TlI-type tin monosulfide by rev-vdW-DF2 → net magnetic moment μ 0.00 μ_B/atom
tetragonal Na₂NiO₂ (space group I4/mmm) by r2SCAN+U → net magnetic moment μ 0.00 μ_B/atom
orthorhombic La₅Co₆ (space group Cmmm) by r²SCAN → net magnetic moment μ 0.00 μ_B/atom
tetragonal Li₂EuGeS₄ (space group I-42m) by optB86b-vdW → net magnetic moment μ 0.87 μ_B/atom